We ran r²SCAN on ScMgSn$_2$ (I4/mmm) and found that its elastic constant C$_{11}$ is 82.7 GPa, its elastic constant C$_{12}$ is 53.6 GPa, its elastic constant C$_{13}$ is 45.7 GPa, its elastic constant C$_{33}$ is 120 GPa, its elastic constant C$_{44}$ is 27.2 GPa and its elastic constant C$_{66}$ is 49.3 GPa.
We ran SevenNet-0 (machine-learned potential) on Ba$_3$Nb$_2$HfO$_9$ (P$\bar{3}$m1) and found that its frequency of the lowest Γ-point optical mode (negative values denote imaginary frequencies) is 86.38 cm^-1.